## Tl3TaS4 (space group I-43m), holes
r2SCAN + SOC results
300 K Seebeck coefficient when doped to 1e+18 carriers per cubic centimeter: 678 μV/K
300 K Seebeck coefficient when doped to 1e+19 carriers per cubic centimeter: 479 μV/K
300 K Seebeck coefficient when doped to 1e+20 carriers per cubic centimeter: 284 μV/K
300 K Seebeck coefficient when doped to 1e+21 carriers per cubic centimeter: 107 μV/K

## tetragonal ordered Mg<sub>0.5</sub>Cd<sub>0.5</sub>Se (space group P-4m2), holes
r2SCAN + SOC results
300 K Seebeck coefficient when doped to 1e+18 carriers per cubic centimeter: 535 μV/K
300 K Seebeck coefficient when doped to 1e+19 carriers per cubic centimeter: 343 μV/K
300 K Seebeck coefficient when doped to 1e+20 carriers per cubic centimeter: 176 μV/K
300 K Seebeck coefficient when doped to 1e+21 carriers per cubic centimeter: 63 μV/K

## monoclinic ZrGe<sub>2</sub>O<sub>6</sub> (space group C2/c), mobile electrons
HSE06 + SOC results
300 K Seebeck coefficient when doped to 1e+18 carriers per cubic centimeter: -488 μV/K
300 K Seebeck coefficient when doped to 1e+19 carriers per cubic centimeter: -295 μV/K
300 K Seebeck coefficient when doped to 1e+20 carriers per cubic centimeter: -134 μV/K
300 K Seebeck coefficient when doped to 1e+21 carriers per cubic centimeter: -41 μV/K

## chalcopyrite CuInTe<sub>2</sub>, mobile electrons
r2SCAN + SOC results
remark: The undoped crystal's own electrons and holes change the coefficient by 10 μV/K or more up to 10¹⁸ per cm³ at 600 K and up to 10¹⁹ at 900 K, and the second set's often at heavier doping and lower temperature too. Those values hang on the gap, and on giving electrons and holes the same relaxation time. r2SCAN usually makes a gap too narrow. HSE06 gives these bands a gap of 0.80 eV
300 K Seebeck coefficient when doped to 1e+18 carriers per cubic centimeter: -135 μV/K
300 K Seebeck coefficient when doped to 1e+19 carriers per cubic centimeter: -50 μV/K
300 K Seebeck coefficient when doped to 1e+20 carriers per cubic centimeter: -64 μV/K